crystal & space group & method & remark & net magnetic moment [μB/formula unit] \\
\hline
Li$_{4}$TiTcO$_{6}$ & C2, no. 5 & r²SCAN & - & 0.00 \\
SrCuAsF7 & P-1 & r²SCAN & the magnetic order is undecided & 1.0 \\
HfZrPd$_{6}$ & R-3m, no. 166 & r²SCAN & - & 0.00 \\
Hf2SnVO8 & Cmm2 & LDA+U & another spin order may be lower & 1.00 \\
AgZnAl & P-3m1 & r²SCAN & - & 0.00 \\
CaAs$_{2}$O$_{6}$ & P6$_{3}$/mcm, no. 193 & r²SCAN & - & 0.00 \\
Sr$_{5}$Bi$_{3}$O & Pnma, no. 62 & r2SCAN+rVV10 & - & 0.00 \\
Mn$_{2}$SbP$_{4}$ & Pnma, no. 62 & GGA-PBE & - & 0.00 \\
NaAgSe2 & C2/m & r2SCAN+rVV10 & - & 0.00 \\
Ti2VN3 & Immm & r²SCAN & - & 0.00 \\
NaPd & P6$_{3}$/mmc, no. 194 & r²SCAN & the magnetic order is undecided & 0.19 \\
La4Ir2Cl & R-3m & r²SCAN & - & 0.00 \\
Fe$_{2}$CoPt$_{2}$Ir$_{3}$ & Pmm2, no. 25 & GGA-PBEsol & another spin order may be lower & 7.81 \\
Y$_{3}$MnO$_{6}$ & P1, no. 1 & r2SCAN+U & the magnetic order is undecided & 4.0 \\
Mn$_{2}$TiS$_{4}$ & C2/m, no. 12 & HSE & doubtful: the run may have ended in a false, metastable or unconverged electronic or spin state; other calculations of this phase find no net moment & 8.06 \\
ThCo$_{2}$Si$_{2}$ & I4/mmm, no. 139 & r²SCAN & - & 1.25 \\